Crystal, Symmetry, Theory, Result
Ba1 O10 Pr2 Ti3, Cmcm, r2SCAN meta-GGA, "electrons per atom (filled shells, O 2p) 4.9; band centre from the valence band top (filled shells, O 2p) -2.09 eV"
Cr1 Gd2 Mg1 O6, P-1, r2SCAN+U, "electrons per atom (filled shells, Gd 5d) 1.2; band centre from the valence band top (filled shells, Gd 5d) -3.22 eV; electrons per atom (filled shells, Gd 4f) 7.1; band centre from the valence band top (filled shells, Gd 4f) -3.16 eV; electrons per atom (filled shells, Cr 3d) 3.9; band centre from the valence band top (filled shells, Cr 3d) -3.09 eV"
Ag14 In1 Zn1, Amm2, r2SCAN meta-GGA, "electrons per atom (filled shells, Ag 4d) 9.9; band centre from the Fermi level (filled shells, Ag 4d) -4.88 eV; electrons per atom (filled shells, Zn 3d) 10; band centre from the Fermi level (filled shells, Zn 3d) -7.70 eV; electrons per atom (filled shells, In 5s) 1.4; band centre from the Fermi level (filled shells, In 5s) -6.12 eV"
Ga3 Rh1 Sn2 Y3, P-62m, r2SCAN meta-GGA, "electrons per atom (filled shells, Ga 4p) 2.2; band centre from the Fermi level (filled shells, Ga 4p) -3.55 eV; electrons per atom (filled shells, Sn 5s) 1.2; band centre from the Fermi level (filled shells, Sn 5s) -8.11 eV; electrons per atom (filled shells, Sn 5p) 2.9; band centre from the Fermi level (filled shells, Sn 5p) -2.89 eV"
Br8 Cd1 Tl2 U1, P2/m, r2SCAN+U, "electrons per atom (filled shells, U 5f) 2.8; band centre from the valence band top (filled shells, U 5f) -0.78 eV; electrons per atom (filled shells, Br 4p) 5.4; band centre from the valence band top (filled shells, Br 4p) -1.76 eV"
Tb4CoCd, F-43m, r2SCAN meta-GGA, "electrons per atom (filled shells, Tb 5d) 2.3; band centre from the Fermi level (filled shells, Tb 5d) -1.35 eV; electrons per atom (filled shells, Co 3d) 8.0; band centre from the Fermi level (filled shells, Co 3d) -1.44 eV; electrons per atom (filled shells, Cd 4d) 9.9; band centre from the Fermi level (filled shells, Cd 4d) -8.90 eV"
Cr1 O24 Sb3 V6, R3, r2SCAN+U, "electrons per atom (filled shells, Cr 3d) 4.0; band centre from the valence band top (filled shells, Cr 3d) -2.15 eV; electrons per atom (filled shells, V 3d) 2.9; band centre from the valence band top (filled shells, V 3d) -3.83 eV; electrons per atom (filled shells, Sb 5s) 0.6; band centre from the valence band top (filled shells, Sb 5s) -8.68 eV"
Co2 La1 Ru1, R-3m, r2SCAN meta-GGA, "electrons per atom (filled shells, La 5d) 2.2; band centre from the Fermi level (filled shells, La 5d) -2.33 eV; electrons per atom (filled shells, La 4f) 0.2; band centre from the Fermi level (filled shells, La 4f) -1.69 eV; electrons per atom (filled shells, Co 3d) 7.7; band centre from the Fermi level (filled shells, Co 3d) -2.48 eV"